DFT results

According to r2SCAN+rVV10, Ti5S8 in No. 6 has an electronic density of states at the Fermi level N(EF) of 0.47 per eV per atom.

At the r2SCAN+rVV10 level, a-Hf0.59Al0.41O0.74N0.71 (remark: a learned potential made the glass) shows an average BEC of Al of 2.90 e, an average BEC of Hf of 4.66 e, an average BEC of N of -3.02 e and an average BEC of O of -2.47 e.

According to DFT-r2SCAN, Ru2LaPN in No. 63 has an elastic stiffness constant C11 of 249 GPa, an elastic stiffness constant C12 of 164 GPa, an elastic stiffness constant C13 of 151 GPa, an elastic stiffness constant C22 of 358 GPa, an elastic stiffness constant C23 of 139 GPa and an elastic stiffness constant C33 of 303 GPa.

According to DFT-r2SCAN, RbLiHgF6 in P312 has a θCW of 4.0 K.

According to DFT-HSE06, smithsonite (zinc(II) carbonate) in No. 167 has a theoretical smallest direct gap of 6.71 eV.

At the HSE06 + SOC level, electrons in Ca2TiSnSi2O10 in P-1 shows a Seebeck coefficient at 600 K and a carrier concentration of 1e+18 cm⁻³ of -778 μV K⁻¹, a Seebeck coefficient at 600 K and a carrier concentration of 1e+19 cm⁻³ of -579 μV K⁻¹, a Seebeck coefficient at 600 K and a carrier concentration of 1e+20 cm⁻³ of -380 μV K⁻¹ and a Seebeck coefficient at 600 K and a carrier concentration of 1e+21 cm⁻³ of -175 μV K⁻¹.

At the r2SCAN with HSE06 band edges level, the F_{S} defect in ordered CuGaTe0.5S1.5 in No. 5 (4c site (0.25, 0.28, 0.75), most favorable growth conditions for this defect) shows a defect formation energy at the valence band maximum (q = +1) of 0.50 eV, a defect formation energy at the valence band maximum (q = 0) of 1.95 eV, a defect formation energy at the valence band maximum (q = -1) of 2.94 eV, a defect formation energy at the valence band maximum (q = -2) of 5.05 eV and a defect formation energy at the valence band maximum (q = -3) of 7.21 eV.

At the DFT-PBEsol level, TaNiPt in C2/m (+1% biaxial strain in the (001) plane) shows a density of electronic states g(E) within roughly 0.4 eV on either side of the Fermi level of 0.537 states/eV per atom, an elastic strain energy of 4.100 meV/atom and a mean in-plane normal stress in the tension-positive convention of 4.372 GPa.

According to DFT-r2SCAN, ZnTe(110) covered by TiRu has an energy per unit interface area of 1.39 J/m2.

At the r2SCAN+rVV10 level, Y5CTe4 in No. 79 shows a real part of the relative permittivity at 633 nm of 5.0 and an absorptive part ε2 of the complex permittivity for 633 nm light of 2.8.

According to r2SCAN and r2SCAN+rVV10, trigonal elemental selenium (remark: signs depend on the cell's orientation) has an electronic contribution to the electro-optic coefficient r11 of -9.38 pm/V and an electronic contribution to the electro-optic coefficient r41 of 0.00 pm/V.

At the r2SCAN + SOC level, TlDySe2 in R-3m shows an undoped Seebeck coefficient at 900 K of 381 μV K⁻¹.

At the DFT-r2SCAN level, Pd6Sc5Y in No. 65 shows a bulk modulus B of 115 GPa.

According to DFT-r2SCAN, Y5P4Se in No. 12 has a ħω_p (intraband, unscreened) of 3.61 eV, a lowest principal unscreened plasma frequency of 3.48 eV, a first (lowest) plasmon energy of 1.14 eV, an above-plasmon transparency window width of 0.52 eV, a solar-weighted absorptance of an optically thick sample of 64 % and a T_lum (film thickness 10 nm) of 47 %.

According to DFT-r2SCAN, CuPtSr3 in No. 11 has a real part of the relative permittivity at 633 nm of -2.0 and an absorptive part ε2 of the complex permittivity for 633 nm light of 10.

According to r2SCAN with HSE06 band edges, the Zn_{Cu} defect in Cu3AgO2 in No. 166 (remark: further charges may be stable) has an unpaired-electron count n_unp at a net charge of +1 of 0.00 and an unpaired-electron count n_unp at a net charge of 0 of 1.